Calculated properties

r2SCAN gives Cr5 In1 S8 (space group P1) a mean Bader basin volume V_Bader of In of 27.9 Å^3, a mean Bader basin volume V_Bader of Cr of 9.5 Å^3 and a mean Bader basin volume V_Bader of S of 22.8 Å^3. r²SCAN+D3(BJ) gives a freestanding sheet of Se4 Sn1 Ti1 (space group P2/c) (1L) a cleavage energy of 0.34 J/m². a dielectric-dependent hybrid + spin-orbit coupling predicts that β-AlGaO3/β-Al0.75In0.25GaO3 on β-Ga2O3(−201) (remark: this method failed a lab check: barrier for holes) has a ΔE_v (β-AlGaO3 relative to β-Al0.75In0.25GaO3) of -0.238 eV. r2SCAN gives Ru3 W1 (space group Pmm2) a W 5d contribution to N(E_F) in states per eV per W atom of 0.58 and a Ru 4d contribution to N(E_F) in states per eV per Ru atom of 0.83. HSE06 + spin-orbit coupling predicts that holes in CH3CsN2O (space group P212121) (remark: The holes are so heavy that they may hop rather than move in bands, which the calculation assumes) has a Seebeck coefficient at 300 K and a carrier concentration of 1e+18 cm⁻³ of 694 μV/K, a Seebeck coefficient at 300 K and a carrier concentration of 1e+19 cm⁻³ of 496 μV/K, a Seebeck coefficient at 300 K and a carrier concentration of 1e+20 cm⁻³ of 302 μV/K and a Seebeck coefficient at 300 K and a carrier concentration of 1e+21 cm⁻³ of 131 μV/K. r2SCAN predicts that Gd1 Li3 P2 (space group P-3m1) has an average phonon frequency of the Li atoms of 352 cm⁻¹, an average phonon frequency of the Gd atoms of 103 cm⁻¹ and an average phonon frequency of the P atoms of 234 cm⁻¹. r²SCAN+rVV10 gives Ba1 Bi1 Ca1 (space group I4/mmm) a plasma energy ħω_p of 0.60 eV, an RMS Fermi velocity of 2.01 ×10⁵ m/s, a resistivity–mean free path product (ρλ) of 367 ×10⁻¹⁶ Ω m², a ħω_p,min of 0.31 eV, an ω_p,max of 0.70 eV and a product of resistivity and electron mean free path along the most favourable axis of 301 ×10⁻¹⁶ Ω m². r2SCAN gives Al9 Pd3 Sc2 (space group C2/c) a zz component of the Sc electric-field-gradient tensor in its principal axis system of -0.59 ×10²¹ V/m², an EFG asymmetry parameter η at the Sc site of 0.40, a Sc quadrupolar coupling magnitude of 3.12 MHz and a highest-frequency Sc NQR line of 0.658 MHz.